Calculated properties

Q: What does HSE06 + SOC give for conduction-band electrons in stannite Ag2ZnSnS4?
A: The absolute Seebeck coefficient S(T = 900 K) at doping level N = 1e+18 cm⁻³ is -430 μV K⁻¹, the absolute Seebeck coefficient S(T = 900 K) at doping level N = 1e+19 cm⁻³ is -239 μV K⁻¹ and the absolute Seebeck coefficient S(T = 900 K) at doping level N = 1e+20 cm⁻³ is -93 μV K⁻¹.

Task: estimate the HSE06 + SOC result for electrons in W3MoTe6Se2 in P3m1.
Answer: absolute Seebeck coefficient S(T = 900 K) at doping level N = 1e+18 cm⁻³ -83 μV K⁻¹, absolute Seebeck coefficient S(T = 900 K) at doping level N = 1e+19 cm⁻³ -164 μV K⁻¹ and absolute Seebeck coefficient S(T = 900 K) at doping level N = 1e+20 cm⁻³ -133 μV K⁻¹

Q: What does HSE06 + SOC give for mobile holes (h⁺) in α-PbF2 in Pnma?
A: The absolute Seebeck coefficient S(T = 900 K) at doping level N = 1e+18 cm⁻³ is 804 μV K⁻¹, the absolute Seebeck coefficient S(T = 900 K) at doping level N = 1e+19 cm⁻³ is 606 μV K⁻¹, the absolute Seebeck coefficient S(T = 900 K) at doping level N = 1e+20 cm⁻³ is 409 μV K⁻¹ and the absolute Seebeck coefficient S(T = 900 K) at doping level N = 1e+21 cm⁻³ is 221 μV K⁻¹.

Task: estimate the r2SCAN + SOC result for holes in KZn4Sb3O12 in R3 (remark: The holes are so heavy that they may hop rather than move in bands, which the calculation assumes).
Answer: absolute Seebeck coefficient S(T = 900 K) at doping level N = 1e+18 cm⁻³ 889 μV K⁻¹, absolute Seebeck coefficient S(T = 900 K) at doping level N = 1e+19 cm⁻³ 691 μV K⁻¹, absolute Seebeck coefficient S(T = 900 K) at doping level N = 1e+20 cm⁻³ 493 μV K⁻¹ and absolute Seebeck coefficient S(T = 900 K) at doping level N = 1e+21 cm⁻³ 294 μV K⁻¹

Q: What does HSE06 + SOC give for mobile holes (h⁺) in CNAS (Ca3Al3NbSi2O14) (remark: The holes are so heavy that they may hop rather than move in bands, which the calculation assumes)?
A: The absolute Seebeck coefficient S(T = 900 K) at doping level N = 1e+18 cm⁻³ is 845 μV K⁻¹, the absolute Seebeck coefficient S(T = 900 K) at doping level N = 1e+19 cm⁻³ is 647 μV K⁻¹, the absolute Seebeck coefficient S(T = 900 K) at doping level N = 1e+20 cm⁻³ is 448 μV K⁻¹ and the absolute Seebeck coefficient S(T = 900 K) at doping level N = 1e+21 cm⁻³ is 250 μV K⁻¹.

Task: estimate the HSE06 + SOC result for conduction-band electrons in tetragonal Rh2WO6 in P4_2/mnm.
Answer: absolute Seebeck coefficient S(T = 900 K) at doping level N = 1e+18 cm⁻³ -608 μV K⁻¹, absolute Seebeck coefficient S(T = 900 K) at doping level N = 1e+19 cm⁻³ -427 μV K⁻¹, absolute Seebeck coefficient S(T = 900 K) at doping level N = 1e+20 cm⁻³ -245 μV K⁻¹ and absolute Seebeck coefficient S(T = 900 K) at doping level N = 1e+21 cm⁻³ -137 μV K⁻¹

Task: estimate the r2SCAN + SOC result for mobile holes (h⁺) in tetragonal CuBe2GaTe4 in I-42m (remark: The undoped crystal's own electrons and holes change the coefficient by 10 μV/K or more up to 10¹⁸ per cm³ at 900 K, and the second set's often at heavier doping and lower temperature too. Those values hang on the gap, and on giving electrons and holes the same relaxation time. r2SCAN usually makes a gap too narrow. HSE06 gives these bands a gap of 1.37 eV).
Answer: absolute Seebeck coefficient S(T = 900 K) at doping level N = 1e+18 cm⁻³ 565 μV K⁻¹, absolute Seebeck coefficient S(T = 900 K) at doping level N = 1e+19 cm⁻³ 409 μV K⁻¹, absolute Seebeck coefficient S(T = 900 K) at doping level N = 1e+20 cm⁻³ 230 μV K⁻¹ and absolute Seebeck coefficient S(T = 900 K) at doping level N = 1e+21 cm⁻³ 99 μV K⁻¹

Q: What does r2SCAN + SOC give for mobile holes (h⁺) in vacancy-ordered double perovskite Cs2TeCl6?
A: The absolute Seebeck coefficient S(T = 900 K) at doping level N = 1e+18 cm⁻³ is 774 μV K⁻¹, the absolute Seebeck coefficient S(T = 900 K) at doping level N = 1e+19 cm⁻³ is 576 μV K⁻¹, the absolute Seebeck coefficient S(T = 900 K) at doping level N = 1e+20 cm⁻³ is 376 μV K⁻¹ and the absolute Seebeck coefficient S(T = 900 K) at doping level N = 1e+21 cm⁻³ is 171 μV K⁻¹.